Simulation summary

tetragonal Y3LiAl2 (space group P4/mmm, No. 123) was studied in PBEsol, where its unit cell volume equals 140.5 Å³ and its number of formula units Z equals 1.